When Al2Ni3Zn (space group P4/mmm, #123) is calculated with r2SCAN+rVV10, the unit cell volume (6 atoms) is 69.52 Å³ and the volume per atom is 11.59 Å³.
We ran DFT-r2SCAN on Ag2GeS2Te (space group Cmc2_1, #36) and found that its unit cell volume is 605.9 Å³ and its number of atoms in the cell is 24.
When HfPt3S8 (space group P-3m1, #164) is calculated with r2SCAN+D3(BJ), the unit cell volume (12 atoms) is 233.8 Å³.
When Br3CsZn (space group C2/m, #12) is calculated with r2SCAN+rVV10, the volume of the unit cell (Z = 4) is 688.0 Å³.
We ran DFT-r2SCAN on Ca2In2N4Sr (space group C2/c, #15) and found that its volume of the unit cell is 591.8 Å³ and its number of formula units Z is 4.
When B3 CTi is calculated with DFT-PBE, the unit cell volume is 106.0 Å³ and the number of formula units Z is 4.
When AlFe2La2 (space group P4/mbm, #127) is calculated with DFT-r2SCAN, the cell volume V is 224.2 Å³ and the number of atoms in the cell is 10.
We ran optB88-vdW on B1 HfN and found that its volume of the conventional unit cell (Z = 4) is 92.72 Å³.
When Ti4Co3IrP4 (space group P-43m) is calculated with DFT-PBEsol, the cell volume is 165.6 Å³ and the number of formula units Z is 1.
When TiMo5Ir2 (space group P-4m2) is calculated with DFT-PBEsol, the cell volume V (Z = 1) is 120.4 Å³.
We ran DFT-r2SCAN on Ta (space group Im-3m) and found that its cell volume is 36.19 Å³ and its number of atoms in the cell is 2.
When PTe2Y3 (space group P-3m1, #164) is calculated with DFT-PBEsol, the unit cell volume (6 atoms) is 155.9 Å³ and the volume per atom is 25.98 Å³.